First-principles data

With MS-B86bl, we obtain for InSeS [P21/c, monoclinic] a computed smallest direct gap of 1.900 eV. With r2SCAN+D3(BJ), we obtain for Mg2GaPN4 [Pmn21, orthorhombic] (+1.6% equibiaxial strain in (001)) a computed smallest direct gap of 3.005 eV. With GW (G₀W₀@HSE06), we obtain for Cd2InAl3O8 [R-3m, rhombohedral] (at the lattice parameters of Zn2InAl3O8) a computed smallest direct gap of 5.091 eV. With HSE06 hybrid DFT, we obtain for MgGa2SiN4 [I-42m, tetragonal] a computed smallest direct gap of 4.400 eV. With HSE06 hybrid DFT, we obtain for the (100) CsAsF4 surface [C2, monoclinic] (slab thickness = 7.6 Å) a computed smallest direct gap of 6.400 eV. With r2SCAN meta-GGA, we obtain for the (11-20) ordered Hg0.2Zn0.8Te surface [R3m, rhombohedral] (slab thickness = 8.7 Å) a computed smallest direct gap of 1.777 eV. Calculations on CaAl2ZrO6 [P4/mmm, tetragonal] (at the lattice parameters of SrAl2ZrO6) with AM05 yield a computed smallest direct gap of 2.367 eV. With GW (G₀W₀@r2SCAN), we obtain for Na2SrSiO4 [I-42m, tetragonal] a computed smallest direct gap of 7.074 eV.